Calculated properties

Compound  Space group  Method  Distance to the convex hull [meV atom⁻¹]  Cohesive energy (E_coh) [eV per atom]  N(EF) [per eV per atom]  Bare Sommerfeld coefficient [mJ/(mol K²)]  Mass density [g/cm³]
Y2Ga7  P-3m1  DFT-r2SCAN  32  3.62  0.29  6.12  6.51